First-principles data

zincblende CuCl [F-43m, #216]
functional: GGA-PBEsol
unit-cell volume (Z = 4): 148.5 Å³

MgSrPF [P4/nmm, #129]
functional: r2SCAN+rVV10
unit-cell volume: 156.4 Å³
number of atoms in the cell: 8
volume per atom: 19.55 Å³

InAlSb2 [Pmn21]
functional: GGA-PBE
unit-cell volume: 266.8 Å³
number of formula units Z: 2

Sc2VAlN [P4/mmm]
functional: r²SCAN
unit-cell volume: 77.74 Å³
number of formula units Z: 1

AuTa [P4/mmm, #123]
functional: TPSS
unit-cell volume (2 atoms): 34.65 Å³

Ru16Bi7AsO48 [Cm, #8]
functional: r²SCAN
unit-cell volume (Z = 2): 1823 Å³

ordered Ga0.25Sc0.25Al0.5N [R-3m, #166]
functional: GGA-PBE
unit-cell volume (hexagonal axes): 229.3 Å³
number of atoms in the cell: 24

YNbO4 [P21/c]
functional: LDA
unit-cell volume: 152.4 Å³
number of formula units Z: 2

Au3Al [Fmmm]
functional: optPBE-vdW
unit-cell volume (Z = 4): 279.3 Å³

Ba4GeTe2 [I-42d, #122]
functional: r²SCAN
unit-cell volume: 1123 Å³
number of formula units Z: 4

Ti2OsIr5B [P4/nmm]
functional: r²SCAN
unit-cell volume: 246.1 Å³
number of atoms in the cell: 18

Cd3S2Se [P63mc, #186]
functional: BEEF-vdW
unit-cell volume: 335.0 Å³
number of formula units Z: 2